Simulation summary

- orthorhombic SnAl2O5 (Cmcm, no. 63): MACE-MPA-0 (machine-learned potential) volume of the unit cell (32 atoms) 361.1 Å³